First-principles data

We ran r2SCAN on TaWNi3Ir3 [Pm] and found that its total magnetic moment is 0.00 μB per formula unit.
When potassium tetraperoxotantalate [#121] is calculated with HSE06, the total magnetic moment is 0.00 μB/formula unit.
We ran r2SCAN on RhCoHf2 [#123] and found that its total spin moment is 1.49 μB/formula unit.
When Hf2Ge2H [Amm2] is calculated with r2SCAN, the net moment is 0.00 μB/formula unit.